r²SCAN gives cubic zinc monosulfide (600 K) a size of cubic forces relative to harmonic forces in per cent for classical thermal motion of 29, a 4ph percentage of the scattering rate of heat-carrying modes of 32 and a percentage of κ_lat carried by phonon coherences of 2.
r²SCAN gives orthorhombic Ba2VS3F2 (No. 62) (600 K) a size of cubic forces relative to harmonic forces in per cent for classical thermal motion of 29, a 4ph percentage of the scattering rate of heat-carrying modes of 12 and a percentage of κ_lat carried by phonon coherences of 17.
r²SCAN predicts that monoclinic yttrium oxysulphate (Y2O2(SO4)) (No. 15) (300 K) has a size of cubic forces relative to harmonic forces in per cent for classical thermal motion of 13, a 4ph percentage of the scattering rate of heat-carrying modes of 11 and a percentage of κ_lat carried by phonon coherences of 8.
r²SCAN predicts that Ca2MgN2 (P21/c) (at 600 K) has a size of cubic forces relative to harmonic forces in per cent for classical thermal motion of 22, a 4ph percentage of the scattering rate of heat-carrying modes of 6 and a percentage of κ_lat carried by phonon coherences of 22.
r²SCAN predicts that triclinic Y3TaO7 (No. 2) (300 K) has a size of cubic forces relative to harmonic forces in per cent for classical thermal motion of 14, a 4ph percentage of the scattering rate of heat-carrying modes of 15 and a percentage of κ_lat carried by phonon coherences of 23.
r²SCAN gives trigonal MgZnPdF6 (No. 163) (300 K) a size of cubic forces relative to harmonic forces in per cent for classical thermal motion of 22, a 4ph percentage of the scattering rate of heat-carrying modes of 7 and a percentage of κ_lat carried by phonon coherences of 6.
r²SCAN predicts that RbZn2(BO3)Br2 (R32) (at 300 K) has a size of cubic forces relative to harmonic forces in per cent for classical thermal motion of 18.
r2SCAN+rVV10 gives Ba3YInS6 (R-3c) (at 600 K) a size of cubic forces relative to harmonic forces in per cent for classical thermal motion of 25, a 4ph percentage of the scattering rate of heat-carrying modes of 8 and a percentage of κ_lat carried by phonon coherences of 25.
r²SCAN predicts that hexagonal gadolinium indate (600 K) has a size of cubic forces relative to harmonic forces in per cent for classical thermal motion of 23, a 4ph percentage of the scattering rate of heat-carrying modes of 8 and a percentage of κ_lat carried by phonon coherences of 11.
r²SCAN gives spinel CdIn2O4 (Fd-3m) (at 300 K) a size of cubic forces relative to harmonic forces in per cent for classical thermal motion of 18, a 4ph percentage of the scattering rate of heat-carrying modes of 5 and a percentage of κ_lat carried by phonon coherences of 3.
r2SCAN+U gives monoclinic Ba2FeO4 (No. 14) (300 K) a size of cubic forces relative to harmonic forces in per cent for classical thermal motion of 18, a 4ph percentage of the scattering rate of heat-carrying modes of 19 and a percentage of κ_lat carried by phonon coherences of 30.
r2SCAN+U predicts that Y2MgMnO6 (P21/c) (at 300 K) has a size of cubic forces relative to harmonic forces in per cent for classical thermal motion of 13, a 4ph percentage of the scattering rate of heat-carrying modes of 5 and a percentage of κ_lat carried by phonon coherences of 6.
r2SCAN+rVV10 predicts that orthorhombic SiAsSe (No. 52) (600 K) has a size of cubic forces relative to harmonic forces in per cent for classical thermal motion of 21, a 4ph percentage of the scattering rate of heat-carrying modes of 16 and a percentage of κ_lat carried by phonon coherences of 6.
r²SCAN gives monoclinic pentavanadium octasulfide (V5S8) (No. 12) (300 K) a size of cubic forces relative to harmonic forces in per cent for classical thermal motion of 17, a 4ph percentage of the scattering rate of heat-carrying modes of 9 and a percentage of κ_lat carried by phonon coherences of 3.
r²SCAN gives triclinic calcium zinc phosphate (CaZn2(PO4)2) (No. 2) (600 K) a size of cubic forces relative to harmonic forces in per cent for classical thermal motion of 20, a 4ph percentage of the scattering rate of heat-carrying modes of 31 and a percentage of κ_lat carried by phonon coherences of 43.
r²SCAN predicts that rhombohedral Sr4RuO6 (No. 167) (600 K) has a size of cubic forces relative to harmonic forces in per cent for classical thermal motion of 21, a 4ph percentage of the scattering rate of heat-carrying modes of 8 and a percentage of κ_lat carried by phonon coherences of 25.